Simulation summary

HfPdSi (space group F-43m) by PET-OMAD-S (machine-learned potential) (remark: without LO-TO splitting) -> highest optical phonon frequency at Γ 274 1/cm
L12-ordered Au3Cu, +1% uniaxial strain parallel to [001] by EAM (force field) -> lowest q = 0 optical phonon frequency ν_opt (minus sign if imaginary) 81.16 1/cm
GdMg5Ag4 (space group C2/m) by r2SCAN -> formation enthalpy -0.16 eV per atom
Ra2FeMoO6 (space group P63mc) by r2SCAN (remark: the magnetic order is undecided) -> total magnetic moment per atom 0.40 μB per atom
WRu2In (space group Fm-3m), at the lattice parameters of WRu2Al by r2SCAN+SOC -> near-Fermi-level density of states (DOS, window half-width ≈ 0.2 eV) 1.050 states/eV per atom, avg. Fermi velocity vF 2.150 10⁵ m/s
LiRhIn2 (space group Fm-3m) by r2SCAN -> ⟨ε2^inter⟩ (λ = 800–2500 nm) 9.2, average C_abs/V of a small sphere in water (λ = 700–1350 nm) 8.3 μm² per μm³, average C_abs/V of a small sphere in water (λ = 400–700 nm) 21.3 μm² per μm³
LiBrO3·H2O (space group P1), wavelength: 532 by crystal optics for second-harmonic generation (r2SCAN's bands, shifted to HSE06's gap) -> Δn(532 nm) 0.162, shortest phase-matching SHG output wavelength 232 nm
Al3N2As (space group P3m1), on the lattice of Al3N2P by PBEsol -> near-Fermi-level density of states (DOS, window half-width ≈ 0.2 eV) 0.180 states/eV per atom, polarization-averaged intraband plasma energy 4.200 eV, in-plane Drude plasma frequency 4.584 eV, bare c-axis plasma frequency ωp,c 3.299 eV, ρ0λ averaged over transport directions 20.23 10⁻¹⁶ Ω m², basal-plane resistivity scaling figure of merit (ρ0λ) 17.41 10⁻¹⁶ Ω m²